According to r²SCAN+rVV10, monoclinic ZnLiCsCl4 in P2_1/m has a m_e* of 0.48 m0.

According to r²SCAN, LaAlTeO6 in P-31c (at 600 K) has an a-axis lattice thermal conductivity of a single 100 nm grain of 3.6 W/m·K, an intragrain lattice thermal conductivity along b for a grain size of 100 nm of 3.6 W/m·K and an intragranular κ_lat along the c axis (grain size 100 nm) of 2.6 W/m·K.

At the r²SCAN level, monoclinic Ga3Cu8Ca3 in C2/m shows a width of the hyperbolic region of 0.00 eV and a mean imaginary dielectric constant ε₂ due to interband transitions at wavelengths of 800 to 2500 nm of 48.

At the r²SCAN level, Ga4AsP3 in P-43m (at 300 K) shows a 50% quantile of the κ_L-weighted phonon frequency distribution of 60 cm^-1 and a 90% quantile of the κ_L-weighted phonon frequency distribution of 114 cm^-1.

According to r²SCAN+U, Ti15NbO32 in P-4m2 has a formation energy from the elements of -3.28 eV atom⁻¹.

At the r²SCAN+SOC level, a 2D sheet of monoclinic Mo4WSe10 in Cm (1 monolayer) shows a surface ionization potential (IP) of 5.37 eV.

According to r²SCAN, Ag2Zn8Al in C2/m has a color coordinate L* of 93, an a* of 1, a b* coordinate in CIELAB colour space of 4 and a colour coordinate C* (CIELAB) of 4.

According to r²SCAN, monoclinic Tb4N2Se3 in C2/m (T = 300 K) has a median group speed of heat-carrying modes in the direction of poorest heat conduction of 1.4 km/s and a median lifetime of phonons carrying heat along the worst-conducting direction of 16 ps.

At the LDA level, trigonal Sc2Ge in P-3m1 shows a volume of 23.3 Å³ per atom.

According to r²SCAN+rVV10, I4/mmm SnF4(001) on I-42d CuAlTe2(110) has a W_sep of 0.62 J/m², a shortest interfacial contact distance of 1.67 Å and an interface dipole of 2.28 eV.

At the r²SCAN level, tetragonal Cu4Mn in I4/m shows a zz component of the Mn electric-field-gradient tensor in its principal axis system of -0.58 ×10²¹ V/m², an electric field gradient asymmetry η at the manganese nucleus of 0.00, a Mn quadrupolar coupling magnitude of 4.63 MHz, a Mn NQR frequency ν_NQR (highest line) of 1.39 MHz, a zz component of the Cu electric-field-gradient tensor in its principal axis system of -0.73 ×10²¹ V/m² and an electric field gradient asymmetry η at the copper nucleus of 0.44.

According to r²SCAN, hexagonal TiSrGe3 in P6_3/mmc has a J_s of 0.009 T and a spin polarization ratio at the Fermi level of -15 %.

At the r²SCANh level, triclinic Cd7PtSi8As4P12 in P1 shows a formation energy from the elements of -0.26 eV atom⁻¹.

At the r²SCAN+rVV10 level, monoclinic NiYSrTe3 in C2/m shows a nearest-neighbour bond length d(Ni–Te) of 2.59 Å, a nearest-neighbour bond length d(Y–Te) of 3.01 Å and a nearest-neighbour bond length d(Sr–Te) of 3.32 Å.

According to GGA-PBEsol, hexagonal Fe3Zr2Si in P6_3/mmc has an electronic mean free path λ at T = 300 K weighted by contribution to the current of 5.0 nm and a current spin polarization (majority spin positive) of 9 %.

According to r²SCAN, tetragonal Os2YbSi2 in I4/mmm has a magnetic moment per atom of 0.00 μB per atom.

At the HSE06 level, tetragonal Bi2CeO4Br in P4/mmm shows a calculated band gap E_g of 0.00 eV.

According to r²SCAN+rVV10, C2H7NO3S in P21/c has an electron effective mass along [10−1] of 0.82 m0, an electron effective mass along an axis tilted 19 degrees from [101] of 1.4 m0 and an electron effective mass m_e* along the b direction of 1.7 m0.

At the r²SCAN+rVV10 level, orthorhombic AuGdBaSe3 in Cmcm shows a distance to the convex hull of 3 meV/atom, a cohesive energy per atom of 4.82 eV atom⁻¹, a calculated density of 7.56 g cm⁻³ and a spin-orbit-corrected formation energy per atom of -1.740 eV atom⁻¹.

According to r²SCAN with HSE06 band edges, the Y2In–In2AsP(001) interface (remark: this method failed its lab check) has an n-SBH of -0.30 eV and a p-SBH of 1.05 eV.

At the r²SCAN+rVV10 level, amorphous zirconium aluminum oxide (Al/(Zr+Al) = 0.42) (remark: a learned potential made the glass; this method failed its lab check; its conductivities tend to be low) shows a κ at 300 K in the Allen-Feldman model of 1.05 W/m·K and a thermal diffusivity α at 300 K of 0.425 mm²/s.

According to r²SCAN+rVV10, monoclinic MnLiP2S6 in C2 has a ⟨V_Bader⟩(Li) of 3.6 Å^3, a ⟨V_Bader⟩(Mn) of 10.5 Å^3, a ⟨V_Bader⟩(P) of 10.7 Å^3 and a ⟨V_Bader⟩(S) of 27.2 Å^3.

According to PET-OMAD-S (machine-learned potential), monoclinic In7P6Sb in Cm has a lowest ω_opt(Γ) (< 0 if imaginary) of 41.37 cm^-1.

At the r²SCAN level, monoclinic RuBaTl2F8 in P2/m shows a zz component of the Ru electric-field-gradient tensor in its principal axis system of 15.4 ×10²¹ V/m², an electric field gradient asymmetry η at the ruthenium nucleus of 0.25, a Ru quadrupolar coupling magnitude of 171 MHz and a Ru NQR frequency ν_NQR (highest line) of 50.8 MHz.

At the r²SCAN+U+rVV10 level, monoclinic Mn2LiRbBr6 in C2/c shows a volume of 32.7 Å³ per atom.

At the r²SCAN level, cubic Rh5AgSe8 in F-43m shows a magnetic moment per atom of 0.00 μB per atom.

According to r²SCAN, LaAu3Bi in Cmcm has a reflectance at a wavelength of 450 nm of 50 %, a reflectance at a wavelength of 550 nm of 59 %, a reflectance at a wavelength of 633 nm of 59 % and a reflectance at a wavelength of 650 nm of 60 %.

According to r²SCAN+U, triclinic NiAg4F7 in P-1 has an elastic stiffness C45 of -1.8 GPa, an elastic stiffness C46 of 0.2 GPa and an elastic stiffness C56 of -6.0 GPa.

According to r²SCAN, hexagonal CmCl3 in P6_3/m has a mean net atomic charge of curium from Bader analysis of 2.09 e and an average Cl Bader charge of -0.70 e.

At the r²SCAN+rVV10 level, amorphous niobium titanium tellurium oxide (Nb/(Nb+Ti+Te) = 0.35, Ti/(Nb+Ti+Te) = 0.07) (remark: a learned potential made the glass) shows a harmonic vibrational heat capacity per unit mass at 100 K of 0.187 kJ/(kg K), a harmonic vibrational heat capacity per unit mass at 150 K of 0.271 kJ/(kg K), a harmonic vibrational heat capacity per unit mass at 200 K of 0.334 kJ/(kg K), a harmonic vibrational heat capacity per unit mass at 250 K of 0.382 kJ/(kg K), a harmonic vibrational heat capacity per unit mass at 300 K of 0.416 kJ/(kg K) and a harmonic vibrational heat capacity per unit mass at 400 K of 0.462 kJ/(kg K).

At the r²SCAN level, orthorhombic ZnAu5La6 in Immm shows a La 5d contribution to N(E_F) in states per eV per La atom of 0.90, a La 4f contribution to N(E_F) in states per eV per La atom of 0.12, an Au 5d contribution to N(E_F) in states per eV per Au atom of 0.083 and a Zn 3d contribution to N(E_F) in states per eV per Zn atom of 0.010.

According to DD-RSH-CAM, the Sn(i) defect in orthorhombic calcium orthostannate in Pbam (remark: further charges may be stable) has a trap level E_t − E_v (4+/3+) of 3.63 eV, a trap depth E_c − E_t (4+/3+) of 2.33 eV, a trap level E_t − E_v (3+/2+) of 3.63 eV, a trap depth E_c − E_t (3+/2+) of 2.32 eV, a trap level E_t − E_v (2+/+) of 4.31 eV and a trap depth E_c − E_t (2+/+) of 1.64 eV.